Computed values

When TlPdF3 (space group Pm-3m) is calculated with r2SCAN, the cell volume V (Z = 1) is 79.50 Å³ and the volume per atom is 15.90 Å³.

We ran mBEEF on AlLaSeS (space group Pm, No. 6) and found that its unit-cell volume is 188.2 Å³ and its number of formula units Z is 2.